Simulation summary

Zr2ZnN in R-3m
functional: r²SCAN
convex hull distance ΔE_hull: 97 meV atom⁻¹
cohesion energy: 5.49 eV/atom
density of states at the Fermi level: 0.44 per eV per atom
band value of the electronic specific heat coefficient: 4.20 mJ/(mol K²)
mass per unit volume: 6.76 g/cm^3

full-Heusler ZrCo2Ga, (001)-plane biaxial strain: +2%, cell clamped out of plane
functional: PBEsol+DMFT
coefficient of the T-linear term in the electronic heat capacity: 24.116 mJ/(mol K²)

MgRu6P4 in P-6m2
functional: r²SCAN
convex hull distance ΔE_hull: 0.0 meV atom⁻¹
cohesion energy: 5.43 eV/atom
density of states at the Fermi level: 0.39 per eV per atom
band value of the electronic specific heat coefficient: 10.1 mJ/(mol K²)
mass per unit volume: 8.40 g/cm^3

Na2TiO3 in C2/c
functional: r²SCAN
C_V,m at 50 K: 13.2 J/(mol K)
C_V,m at 100 K: 47.4 J/(mol K)
C_V,m at 200 K: 94.2 J/(mol K)
C_V,m at 298 K: 117.0 J/(mol K)
C_V,m at 600 K: 139.8 J/(mol K)
C_V,m at 1000 K: 145.8 J/(mol K)
expt.: Na2TiO3 (phase not stated): heat capacity = 125.6 J/(mol K) (298.15 K)